| Crystal | System | Theory | Remark | Result |
|---|---|---|---|---|
| beta-CdC2O4 | hole carriers | HSE06+SOC | - | Seebeck coefficient at room temperature and a carrier concentration of 1e+18 cm⁻³ 722 μV/K; Seebeck coefficient at room temperature and a carrier concentration of 1e+19 cm⁻³ 524 μV/K; Seebeck coefficient at room temperature and a carrier concentration of 1e+20 cm⁻³ 326 μV/K; Seebeck coefficient at room temperature and a carrier concentration of 1e+21 cm⁻³ 136 μV/K |
| crystalline Re3W/HfO2, with 4.5 interfacial O atoms per nm² | - | r2SCAN meta-GGA | a learned potential made the glass | work function Φ of the detached electrode 5.323 eV; unrelaxed interfacial separation energy per unit area 2.257 J m⁻² |